DFT results

Formula  Symmetry  Method  Result
IrCu2Te6  P-31m  r2SCAN  cell volume per atom 24.2 Å^3/atom
ordered ZrSe0.5S1.5  C2/m  r2SCAN+rVV10  elastic constant C44 31.0 GPa; elastic constant C55 34.7 GPa; elastic constant C66 25.6 GPa; elastic constant C15 -18.8 GPa; elastic constant C25 -9.0 GPa; elastic constant C35 -30.8 GPa